Crystal	Symmetry	System	Method	Remark	Result
La3Mo4O16F	P-1	Cl on O's site, site 2i at 0.45 0.83 0.0	HSE06	-	transition level ε(+/0) measured from the VBM 3.72 eV; transition level ε(+/0) measured down from the CBM 1.37 eV
DyFe4Si2	Pnnm	-	r2SCAN	-	ρ_calc 7.41 g/cc; E_hull (compound itself excluded from the hull) 20 meV atom⁻¹; DOS at the Fermi level 0.42 per eV per atom
Bi3Fe2	R-3c	-	r2SCAN	-	worst-axis resistivity scaling figure of merit ρ_0 × λ 27.2 ×10⁻¹⁶ Ω m²
Mo3RbTe3	P63/m	neutral tellurium vacancy defect (VTe), Te-rich	r2SCAN+rVV10	-	formation energy of the unrelaxed defect 2.98 eV; change in net magnetic moment 0.0 Bohr magnetons
CePO4	P21/c	-	r2SCAN+U	-	V_zz at the P nucleus -0.97 ×10²¹ V/m²; η of the EFG at P 0.49
Pr8BiV4O20(AsO4)3	I-42m	-	r2SCAN	-	ρ_calc 5.24 g/cc; E_hull (compound itself excluded from the hull) 27 meV atom⁻¹
cubic BeS(110) on a tetragonal CuInS2(101) substrate	-	-	r2SCAN+rVV10 with HSE06 band edges	-	band offset VBM(film) − VBM(substrate) -1.85 eV; band offset CBM(film) − CBM(substrate) 1.04 eV
Hf3Ni2Sc	Pmc21	-	r2SCAN	-	Re(ε) at 633 nm 1.2; ε″(633 nm) 19
InMg4Pt4Zn3	P-43m	-	r2SCAN	-	formation energy from the elements -0.6 eV atom⁻¹
LaScO3/Ba0.5Sr0.5HfO3 on LaInO3(001)	-	-	a dielectric-dependent hybrid+SOC	this method failed a lab check: barrier for electrons	band offset CBM(second layer) − CBM(first layer) -0.489 eV
La2MgNa	Pmm2	-	HSEsol	-	theoretical band-gap energy 0.0 eV
AuN2SbTi4	P-6m2	-	r2SCAN	-	worst-axis resistivity scaling figure of merit ρ_0 × λ 27.4 ×10⁻¹⁶ Ω m²; current spin polarization -4 %
Y3Pd	Pnma	(001) surface, ending in Pd over Y	r2SCAN	-	displacement of surface palladium atoms away from the middle of the slab -0.51 angstrom
CaCu4Sn2	I4/mcm	-	r2SCAN	-	shear modulus μ 33.0 GPa; E 88.1 GPa; Poisson's ratio 0.34; ρ_calc 7.08 g/cc; B 88.4 GPa; universal elastic anisotropy index 1.9
O11Zr6	Pmm2	(100) slab, terminated by Zr3O6 over Zr3O5 and, on the other side, terminated by Zr3O5 over Zr3O6	r2SCAN	-	average surface energy of the two slab faces 1.48 J m-2; average tensile surface stress (τ_11 + τ_22)/2 2.2 N/m
OZn	-	fluorine on the oxygen site (FO)	HSE06	further charges may be stable	transition level ε(+/0) measured down from the CBM 0.03 eV
Rb3Ac2InO6	C2/m	-	r2SCAN	-	energy above the convex hull 65 meV atom⁻¹; cohesive energy 4.74 eV atom⁻¹; ρ_calc 6.60 g/cc; ΔH_f (incl. SOC) -2.346 eV atom⁻¹
C13H10BrN3	P21	-	r2SCAN+rVV10	-	V_zz at the Br nucleus 74.6 ×10²¹ V/m²; η of the EFG at Br 0.09; Br quadrupolar coupling constant C_Q (absolute value) 557 MHz; highest zero-field quadrupole resonance frequency of the Br nuclei 279 MHz
Ac3Si2S8I	C2/c	S vacancy, site 8f at 0.22 0.43 0.41, in the growth that favours it most	r2SCAN+rVV10 with HSE06 band edges	further charges may be stable	defect formation energy at the valence band maximum (q = +2) -1.54 eV; defect formation energy at the valence band maximum (q = +1) 0.17 eV; defect formation energy at the valence band maximum (q = 0) 1.56 eV; defect formation energy at the valence band maximum (q = -1) 5.21 eV; defect formation energy at the valence band maximum (q = -2) 8.89 eV
Hf3Ni6P5	Pmmn	-	r2SCAN	-	DOS at E_F with SOC 0.39 per eV per atom; cohesive energy E_c including the spin-orbit interaction 5.40 eV atom⁻¹
Ca6ClI2N3	P-3m1	-	r2SCAN	-	electronic band gap at the r2SCAN level without SOC 2.70 eV
CoGaGeO5	Pnma	-	r2SCAN+U	-	volume per atom 11 Å^3/atom
AlPd2SrZn	I-4m2	-	r2SCAN	-	Re(ε) at 633 nm -14; ε″(633 nm) 10
Ti3CBi	Cmcm	-	r2SCAN	-	elastic stiffness constant C44 74.2 GPa; elastic stiffness constant C55 80.6 GPa; elastic stiffness constant C66 78.8 GPa